Computed values

Calculations on Zn2GeO3 [C2/c] with r²SCAN yield a unit cell volume (Z = 8) of 662.4 Å³. Calculations on Cu$_{8}$Cd$_{3}$Sn$_{4}$MoTe$_{8}$Se$_{8}$ [Cm] with r²SCAN+rVV10 yield a unit cell volume (64 atoms) of 1711 Å³. With vdW-DF3-opt1, we obtain for Al$_{5}$WCo$_{4}$ [P4/mmm] a unit-cell volume of 120.4 Å³, a number of atoms in the cell of 10 and a volume per atom of 12.04 Å³. With r²SCAN, we obtain for ordered Mg$_{0.5}$Zn$_{0.5}$HfN$_{2}$ [C2] a unit cell volume (16 atoms) of 218.9 Å³. With GGA-PBEsol, we obtain for Ru2CuAl3 [P4/mmm] a unit cell volume of 78.77 Å³ and a number of formula units Z of 1. With GGA-PBE, we obtain for LiAuI$_{2}$ [I$\bar{4}$2d] a conventional cell volume (Z = 4) of 545.0 Å³. Calculations on GeSb$_{2}$S$_{4}$ [R3m] with r²SCAN+rVV10 yield a cell volume V (hexagonal axes, 21 atoms) of 488.9 Å³. Calculations on ordered Hg$_{0.25}$Zn$_{0.75}$Te [Cm] with MACE-MPA-0 (machine-learned potential) yield a cell volume (16 atoms) of 504.3 Å³. With r²SCANh, we obtain for MgAgP [P4/nmm] a volume of the conventional unit cell (6 atoms) of 105.2 Å³. Calculations on Sc2Ga3N5 [Imm2] with HSE yield a conventional cell volume of 250.6 Å³ and a number of atoms in the cell of 20. With SevenNet-0 (machine-learned potential), we obtain for Mn$_{2}$P [P$\bar{6}$2m] a unit-cell volume of 104.6 Å³, a number of atoms in the cell of 9 and a volume per atom of 11.62 Å³. With GGA-PBE, we obtain for cubic KAlO$_{2}$ a cell volume of 526.6 Å³, a number of atoms in the cell of 32 and a volume per atom of 16.46 Å³.